First-principles data

r²SCAN+D3 run on CsTmZnTe3 in Cmcm finished: cell volume (24 atoms) = 840.7 Å³
GGA-PBEsol run on RuPtAgAl in F4̄3m finished: cell volume = 237.9 Å³, number of formula units Z = 4
GGA-PBEsol run on Co₄HfZrSi₄ in C2/m finished: cell volume = 262.8 Å³, number of formula units Z = 2
GGA-PBEsol run on La2Y2Sn2O in I4/mmm finished: cell volume (14 atoms) = 363.0 Å³
r²SCAN run on Gd₃NiAlS₇ in P6₃ finished: cell volume (24 atoms) = 497.8 Å³
rev-vdW-DF2 run on ScTaBi₂Cl₂ in P2/m finished: cell volume = 152.6 Å³, number of atoms in the cell = 6
r²SCAN run on RhSb₂ in Pa3̄ finished: cell volume (Z = 4) = 266.4 Å³
r²SCAN run on NaLuSeS in P2/m finished: cell volume = 184.9 Å³, number of atoms in the cell = 8, volume per atom = 23.11 Å³
GGA-PBE run on WHfO₄ in Cmmm finished: cell volume (12 atoms) = 146.8 Å³
HISS run on RuCo₂Ni₂RhAl₆ in Pmm2 (remark: doubtful) finished: cell volume = 146.5 Å³, number of formula units Z = 1
r²SCAN run on Ba2LaNbO6 in C2/m finished: cell volume (Z = 2) = 323.2 Å³, volume per atom = 16.16 Å³
r²SCAN run on MgMnAu2 in Fm-3m finished: cell volume = 270.5 Å³, number of formula units Z = 4
rev-vdW-DF2 run on CaSc₂Au₃ in P4/mmm finished: cell volume = 123.3 Å³, number of formula units Z = 1
HISS run on CuBi₂CrO₆ in C2/m finished: cell volume (20 atoms) = 237.3 Å³
PET-OMat-S (machine-learned potential) run on Nb₃Pt₂ in I4/mmm finished: cell volume = 169.4 Å³, number of formula units Z = 2
r²SCAN run on KNaTiO₃ in C2/c finished: cell volume = 341.5 Å³, number of atoms in the cell = 24
GGA-PBE run on KTaO₃ in Fd3̄m finished: cell volume = 1214 Å³, number of atoms in the cell = 80
EAM (force field) run on AuAg₄Al in Cmmm (remark: doubtful: it relaxed to a cell whose proportions differ from the given one's by over 8%) finished: cell volume = 201.8 Å³, number of formula units Z = 2
r²SCAN+rVV10 run on ZnGa₂SiSb₄ in I4̄2m finished: cell volume (Z = 2) = 444.2 Å³
r²SCAN run on Rb₂MnCl₄ in I4/mmm (remark: not the ground state) finished: cell volume (14 atoms) = 412.7 Å³
HSE06 run on rhombohedral BaTiO3 in R3m finished: cell volume (hexagonal axes, 15 atoms) = 194.0 Å³, volume per atom = 12.94 Å³
GGA-PBEsol run on Zn₅InTe in P4/mmm finished: cell volume = 133.2 Å³, number of formula units Z = 1
r²SCAN run on Sr2ZnGa3 in Pmm2 finished: cell volume = 154.1 Å³, number of atoms in the cell = 6, volume per atom = 25.69 Å³
r²SCAN run on MgPb₄S₃Se₂ in R3m finished: cell volume (hexagonal axes) = 993.1 Å³, number of atoms in the cell = 30, volume per atom = 33.10 Å³
r²SCAN+rVV10 run on C₆H₁₄MgN₈O₁₄ in P1̄ finished: cell volume = 403.8 Å³, number of atoms in the cell = 43
r²SCAN run on CrMnRuGe in F-43m finished: cell volume = 215.8 Å³, number of atoms in the cell = 16, volume per atom = 13.49 Å³
r²SCAN+U run on La₃CuO₆ in P2/m finished: cell volume = 148.7 Å³, number of atoms in the cell = 10, volume per atom = 14.87 Å³
r²SCAN+D3(BJ) run on In2TeSe in P-6m2 finished: cell volume = 525.0 Å³, number of atoms in the cell = 16
GGA-PBEsol run on GaIn₃As₄ in Pmm2 finished: cell volume = 214.3 Å³, number of formula units Z = 1
BEEF-vdW run on CsLiSO4 in Pnma finished: cell volume = 485.5 Å³, number of atoms in the cell = 28
SevenNet-l3i5 (machine-learned potential) run on post-perovskite CaPtO₃ finished: cell volume = 237.1 Å³, number of atoms in the cell = 20, volume per atom = 11.85 Å³
PET-OMat-S (machine-learned potential) run on VRuCoGa in P4mm finished: cell volume (4 atoms) = 51.64 Å³